First-principles data

According to PBEsol+DMFT, the (100) surface of β-molybdenum monoboride (MoB) (t_film = 4.7 Å) has an electronic heat capacity coefficient γ of 4.602 mJ/(mol K²).

At the PBEsol+DMFT level, Co₂Al₃ [P-3m1] ((11-20) biaxial strain, ε = +2%) shows an electronic heat capacity coefficient γ of 14.255 mJ/(mol K²).

At the PBEsol+DMFT level, Nb₆AlSb [Pm-3] ((1,1) superlattice) shows an electronic heat capacity coefficient γ of 37.568 mJ/(mol K²).

According to PBEsol+DMFT, PdPtAuCu₂ [Cm] has an electronic heat capacity coefficient γ of 4.395 mJ/(mol K²).